| Crystal | Space group | System | Functional | Remark | Substitution energy E_sub [eV] |
|---|---|---|---|---|---|
| O12Si3WZn3 | No. 146 | Li substitutional on Zn, 1 in 6 | HSE06 hybrid DFT | - | 0.98 |
| Al5InN4P2 | No. 8 | Ge substitutional on Al (site 3 of 5), 1 in 15 | DFT (PBEsol) | doubtful | 2.02 |
| FeNi4Zr | No. 216 | Cu substitutional on Ni, 1 in 16 | r2SCAN meta-GGA | - | 0.38 |
| ILaNa2O6 | No. 148 | Cl substitutional on O, 1 in 18 | SevenNet-l3i5 (machine-learned potential) | - | 0.78 |
| HgO | No. 154 | Pd substitutional on Hg, 1 in 12 | r2SCAN+rVV10 | - | 1.08 |
| STi | No. 187 | Br substitutional on S, 1 in 18 | BLYP | doubtful: it includes the strain energy of another functional's geometry | 2.27 |
| B4Y | No. 127 | Mo substitutional on Y, 1 in 8 | HSE06 hybrid DFT | - | 5.35 |
| HKS | No. 63 | Sb substitutional on S, 1 in 8 | SCAN | doubtful: it includes the strain energy of another functional's geometry | 3.32 |